Computed values

According to DFT-PBE, As₂Ca₂Mn (Ibam) has a density ρ of 3.97 g/cc, a formation energy ΔEcp relative to the most competing phases of -25 meV atom⁻¹ and a cohesive energy per atom of 3.64 eV atom⁻¹.

At the DFT-r2SCAN level, PdPtS₂ (Pmmm) (NSP calculation) shows a density ρ of 8.08 g/cc and a cohesive energy per atom of 4.43 eV atom⁻¹.

According to r2SCAN+rVV10, AuI₆Nb (P-31c) has a density ρ of 6.35 g/cc, a formation energy ΔEcp relative to the most competing phases of 74 meV atom⁻¹ and a cohesive energy per atom of 2.74 eV atom⁻¹.

At the r2SCAN+rVV10 level, AsPtZr (P-62m) (NSP calculation) shows a density ρ of 11.56 g/cc, a cohesive energy per atom of 6.04 eV atom⁻¹ and an electronic density of states at the Fermi level N(EF) of 0.646 per eV per atom.